## Rh5NiCu4 in P3m1, no. 156
r²SCAN results
DOS within ~0.2 eV of E_F: 1.293 states/eV per atom